First-principles data

orthorhombic Ga2Na2GeS6 (space group Fdd2) / optB88-vdW / unit cell volume: 2086 Å³ / number of atoms in the cell: 88
monoclinic Bi3Y6SbTe2 (space group C2/m) / r2SCAN+rVV10 / unit cell volume: 723.8 Å³ / number of atoms in the cell: 24 / volume per atom: 30.16 Å³